Simulation summary

## KNa2AuH5 (I4/mcm)
r²SCAN results
conventional cell volume (Z = 4): 543.6 Å³